BiBr3 (C2/m) by rVV10 (remark: without LO-TO splitting) → highest zone-center phonon frequency 158 cm-1
Ge1 O1 (Imm2, orthorhombic) by r2SCAN+rVV10 (remark: without LO-TO splitting) → highest zone-center phonon frequency 643 cm-1
In2 Pb1 Rb2 Sn1 (P4mm, tetragonal), strained +1.8% in shear between [001] and [110] by MACE-MPA-0 (machine-learned potential) (remark: without LO-TO splitting) → highest zone-center phonon frequency 109 cm-1
L10 NbIr by GGA-PBEsol (remark: without LO-TO splitting) → highest zone-center phonon frequency 207 cm-1